DFT results

| Formula | Symmetry | Case | Theory | Sommerfeld coefficient [mJ/(mol K²)] |
|---|---|---|---|---|
| cobalt silicide Co3Si | I4/mcm | (101) facet, t_film = 8.0 Å | PBEsol+DMFT | 51.12 |